With MACE-MPA-0 (machine-learned potential), we obtain for Sr6As3I2Cl (space group C2/m) a cell volume (Z = 2) of 843.3 Å³.